| Compound | Symmetry | Theory | Result |
|---|---|---|---|
| Mn5VO8 | P-1 | r2SCAN+U | conventional cell volume (Z = 2) 324.8 Å³ |
| trigonal Bi2O3 | P-3m1 | PET-OMAD-S (machine-learned potential) | conventional cell volume (5 atoms) 75.74 Å³; volume per atom 15.15 Å³ |